First-principles data

[B3LYP] Nb2AsP (space group Pc): unit cell volume = 137.2 Å³, number of atoms in the cell = 8
[r2SCAN+U] BaPuO₄ (space group Pbcm): unit cell volume = 380.9 Å³, number of formula units Z = 4, volume per atom = 15.87 Å³
[r2SCAN+rVV10] C₂₀H₃₂Ag₂N₆O₆P₂ (space group P1̄): unit cell volume (68 atoms) = 605.2 Å³, volume per atom = 8.900 Å³
[DFT (PBEsol)] Fe₅Co₂ (space group Fmmm): unit cell volume = 306.3 Å³, number of atoms in the cell = 28
[DFT (r2SCAN)] B1 GdAs: unit cell volume = 204.1 Å³, number of formula units Z = 4
[DFT (PBEsol)] YNi₂B₂C (space group I4/mmm): unit cell volume = 126.6 Å³, number of atoms in the cell = 12, volume per atom = 10.55 Å³
[PET-MAD-S 1.6 (machine-learned potential)] PtCuAl₄ (space group P4/mmm): unit cell volume = 99.94 Å³, number of atoms in the cell = 6, volume per atom = 16.66 Å³
[DFT (r2SCAN)] Ag₂SnSTe₂ (space group P3m1): unit cell volume = 146.1 Å³, number of formula units Z = 1
[hybrid DFT (HSE06)] Mg₄PdZn₂ (space group R3̄m): unit cell volume (hexagonal axes, Z = 3) = 395.4 Å³
[DFT (r2SCAN)] Sr₃WTe₅ (space group P1̄): unit cell volume (36 atoms) = 1250 Å³
[DFT (r2SCAN)] Sr₂CP₂ClBr (space group Cm): unit cell volume = 397.3 Å³, number of atoms in the cell = 14, volume per atom = 28.38 Å³
[DFT (PBE)] InVO₃ (space group R32): unit cell volume (hexagonal axes) = 350.5 Å³, number of atoms in the cell = 30, volume per atom = 11.68 Å³
[BEEF-vdW] TiMo2 (space group I4/mmm): unit cell volume = 95.46 Å³, number of formula units Z = 2
[PET-MAD-S 1.6 (machine-learned potential)] NaMg₂InSe₄ (space group I4̄2m): unit cell volume (Z = 2) = 452.5 Å³
[HISS] TaAsP (space group Cm): unit cell volume = 199.3 Å³, number of atoms in the cell = 12
[DFT-LDA] Ti₂MoAl (space group Fm3̄m): unit cell volume (16 atoms) = 241.9 Å³
[r2SCAN+D4] HfGeTe (space group P4/nmm): unit cell volume (Z = 2) = 139.3 Å³, volume per atom = 23.21 Å³
[r2SCAN+rVV10] TlBiF₄ (space group P2₁/m): unit cell volume = 190.4 Å³, number of formula units Z = 2
[DFT (PBE)] Sm₄Fe₃B₅ (space group C2/m): unit cell volume (Z = 2) = 401.8 Å³
[DFT (r2SCAN)] YAu2Zn9 (space group I41/amd): unit cell volume (48 atoms) = 768.0 Å³, volume per atom = 16.00 Å³
[DFT (r2SCAN)] Sr2HfZn (space group P4/nmm): unit cell volume (Z = 8) = 1153 Å³
[PET-OMat-S (machine-learned potential)] TiCo (space group Pnma): unit cell volume (Z = 4) = 106.3 Å³
[DFT (PBE)] Ti₄CrAs (space group P4/mcc): unit cell volume = 195.1 Å³, number of formula units Z = 2, volume per atom = 16.26 Å³
[OFR2] NiPtSb₂ (space group P3̄m1): unit cell volume (Z = 1) = 74.93 Å³, volume per atom = 18.73 Å³
[DFT (r2SCAN)] Ta₂AgPt₅ (space group P4/mmm): unit cell volume (Z = 1) = 125.7 Å³
[optB88-vdW] AgAlTiSe₄ (space group I4̄): unit cell volume (14 atoms) = 372.4 Å³
[DFT (r2SCAN)] ZnGa₂O₄ (space group Pbam): unit cell volume = 151.5 Å³, number of formula units Z = 2, volume per atom = 10.82 Å³
[DFT (r2SCAN)] Ba₂C (space group P4/mmm): unit cell volume = 263.1 Å³, number of formula units Z = 2, volume per atom = 43.85 Å³
[DFT (PBEsol)] HoCoGe₂ (space group Cmcm): unit cell volume = 275.4 Å³, number of atoms in the cell = 16, volume per atom = 17.21 Å³
[r2SCAN+rVV10] Hg3Au2Te4 (space group I-42m): unit cell volume = 606.8 Å³, number of formula units Z = 2
[LAK] Ni (space group Fm-3m): unit cell volume (4 atoms) = 44.84 Å³
[DFT (PBEsol)] NaAgIn₂S₄ (space group C2/m): unit cell volume (16 atoms) = 321.9 Å³